{"formula": "CdSe(0001) covered by Sm", "xc": "DFT (r2SCAN)", "specific interfacial energy [J m⁻²]": -2.68}
{"formula": "monoclinic Cu2GaSe3", "sg": "#9", "xc": "DFT (r2SCAN)", "3d-projected local density of states at the Fermi level per eV per copper atom": 0.55, "4s-projected local density of states at the Fermi level per eV per gallium atom": 0.011, "4p-projected local density of states at the Fermi level per eV per gallium atom": 0.045, "4p-projected local density of states at the Fermi level per eV per selenium atom": 0.52}
{"formula": "LaAg(SO4)2", "sg": "P-1", "xc": "DFT (r2SCAN)", "K/G": 2.68, "longitudinal elastic wave velocity (v_l) [km s⁻¹]": 4.87, "shear wave velocity [km s⁻¹]": 2.43, "mean sound speed [km s⁻¹]": 2.73, "Debye temperature (Θ_D) [K]": 347, "κ_ph,min [W/(m K)]": 0.99}
{"formula": "La6Zn5In", "sg": "Cmmm", "xc": "DFT (r2SCAN)", "lightness in the CIE L*a*b* color space": 83, "a* coordinate in CIELAB color space": -4, "colour coordinate b*": 0.00, "C* (CIELAB color)": 4}